compound & space group & case & theory & remark & result \\
\hline
Ag$_2$Na$_2$NpSe$_4$ & C2/m, no. 12 & - & r2SCAN & - & magnetization M 0.00 μ_B/atom \\
FeLa$_4$Sb$_2$Se$_{10}$ & Pbcm, no. 57 & - & HSE06+D3 & D3 may have made this false & calculated band gap 1.73 eV \\
Ba$_2$NbO$_6$W(110) slab & Fm-3m, no. 225 & terminated by half a layer of O over Ba$_2$NbWO$_2$ & r2SCAN+U & - & sphere-integrated magnetic moment of the topmost tungsten atoms 0.94 μ_B \\
IO$_6$RuSr$_2$ & R-3, no. 148 & - & r2SCAN & - & heat of formation -1.83 eV per atom \\
Bi3W2SbO12 & P1 & - & r2SCAN & signs depend on the cell's orientation & Pockels tensor component r$_{42}$ 1.46 pm/V; Pockels tensor component r$_{63}$ -0.87 pm/V; Pockels tensor component r$_{11}$ -0.83 pm/V; Pockels tensor component r$_{41}$ -0.52 pm/V; Pockels tensor component r$_{62}$ -0.35 pm/V; Pockels tensor component r$_{53}$ -0.05 pm/V \\
FFeMoO$_4$ & P4/nmm, no. 129 & - & r2SCAN+U & - & B/G 2.18; longitudinal sound velocity 6.28 km s⁻¹; shear-wave speed c$_s$ 3.35 km s⁻¹; average sound velocity 3.74 km s⁻¹; characteristic Debye temperature Θ 467 K; lower limit of lattice thermal conductivity 1.3 W/mK \\
LaCu4 & I4/mmm & - & r2SCAN & - & R at λ = 450 nm 51 %; R at λ = 550 nm 56 %; R at λ = 633 nm 61 %; R at λ = 650 nm 61 % \\
ordered Sc$_{0.5}$In$_{0.5}$N & P2/m, no. 10 & - & r2SCAN & - & magnetization M 0.00 μ_B/atom \\
UPu2S4 & Pbam & - & r2SCAN & - & ⟨V$_{Bader}$⟩(U) 20.6 Å³; ⟨V$_{Bader}$⟩(Pu) 22.1 Å³; ⟨V$_{Bader}$⟩(S) 26.8 Å³ \\
RuSc$_5$ & C2/m, no. 12 & - & r2SCAN & - & elastic stiffness constant C$_{44}$ 40.1 GPa; elastic stiffness constant C$_{55}$ 33.4 GPa; elastic stiffness constant C$_{66}$ 39.4 GPa; elastic stiffness constant C$_{15}$ -3.7 GPa; elastic stiffness constant C$_{25}$ -6.2 GPa; elastic stiffness constant C$_{35}$ 7.0 GPa \\
Al$_4$Ga$_2$La & Cmmm, no. 65 & - & r2SCAN & - & modulus of the gallium nuclear quadrupole coupling e²Qq/h 6.55 MHz; highest zero-field quadrupole resonance frequency of the Ga nuclei 3.47 MHz \\
S$_3$Sc$_2$ & Fddd, no. 70 & $\mathrm{Pt_{Sc}}$ (site 1 of 2), 1 out of 16 & SevenNet-l3i5 (machine-learned potential) & - & energy of substitution 4.68 eV \\
Mg5Cd2In5 & C2/m & (31-3) surface & BEEF-vdW, on RPBE's structures & relaxed again to a volume 8% larger than its try's & adsorption energy ΔE_Cl calculated with the BEEF-vdW functional -1.81 eV \\
(ZnO)$_{0.403}$(Ga$_2$O$_3$)$_{0.195}$(In$_2$O$_3$)$_{0.148}$(ZrO$_2$)$_{0.255}$ glass & - & - & r2SCAN+rVV10 & a learned potential made the glass & mass density ρ$_m$ 5.64 g/cm³ \\
InSe & C2/m, no. 12 & - & r2SCAN+rVV10 & - & elastic stiffness constant C$_{44}$ 5.6 GPa; elastic stiffness constant C$_{55}$ 18.5 GPa; elastic stiffness constant C$_{66}$ 11.9 GPa; elastic stiffness constant C$_{15}$ 7.4 GPa; elastic stiffness constant C$_{25}$ 3.1 GPa; elastic stiffness constant C$_{35}$ 3.2 GPa \\
In$_7$Pt$_3$ & Im-3m, no. 229 & hole-type charge carriers & r2SCAN + spin-orbit coupling & The undoped crystal's own electrons and holes change the coefficient by 10 μV/K or more up to 10²¹ per cm³ at 300 K, up to 10²¹ at 600 K and up to 10²¹ at 900 K, and the second set's often at heavier doping and lower temperature too. Those values, of which some even have their sign reversed, hang on the overlap, and on giving electrons and holes the same relaxation time. HSE06 gives these bands no gap & maximum power factor per unit relaxation time (PF/τ) at 300 K 0.0092 ×10¹⁰ W/(m K² s) \\
ZrTiC2 & R-3m & - & r2SCAN & - & bulk modulus 241 GPa \\
Al$_7$BN$_8$ & Cm, no. 8 & $\mathrm{Mg_{Al}}$, 4b site (0.34, 0.24, 0.17) & r2SCAN with HSE06 band edges & further charges may be stable & (2+/-) thermodynamic transition level above the valence band edge 1.13 eV; (2+/-) thermodynamic transition level below the conduction band edge 3.95 eV \\
ordered ScTe$_{0.5}$S$_{0.5}$ & R3m, no. 160 & - & HSE06 & - & calculated band gap including spin-orbit coupling 0.00 eV \\
As$_2$FeO$_6$ & C2/m, no. 12 & - & r2SCAN+U & - & energy above the convex hull 0.0 meV per atom; crystallographic density D$_x$ 5.47 g/cm³ \\
Nd$_3$O$_7$Ta & C222$_1$, no. 20 & - & r2SCAN & - & elastic stiffness constant C$_{11}$ 162 GPa; elastic stiffness constant C$_{12}$ 82.5 GPa; elastic stiffness constant C$_{13}$ 99.1 GPa; elastic stiffness constant C$_{22}$ 262 GPa; elastic stiffness constant C$_{23}$ 116 GPa; elastic stiffness constant C$_{33}$ 299 GPa \\
C$_{10}$H$_8$N$_4$O$_2$ & P-1, no. 2 & - & r2SCAN+rVV10 & - & modulus of rigidity (G) 5.8 GPa; modulus of elasticity 15.0 GPa; transverse contraction ratio 0.30; crystallographic density D$_x$ 1.53 g/cm³; bulk modulus (K) 11.2 GPa; universal anisotropy index A^U 3.3 \\
Li2TaNbO6 & P4mm & holes & r2SCAN + spin-orbit coupling & - & Seebeck coefficient at 900 K and a carrier concentration of 1e+18 cm⁻³ 819 μV/K; Seebeck coefficient at 900 K and a carrier concentration of 1e+19 cm⁻³ 621 μV/K; Seebeck coefficient at 900 K and a carrier concentration of 1e+20 cm⁻³ 423 μV/K; Seebeck coefficient at 900 K and a carrier concentration of 1e+21 cm⁻³ 225 μV/K \\
Cd7P10 & Fdd2 & - & r2SCAN & - & energy separation ΔE to the next valence band 0.18 eV \\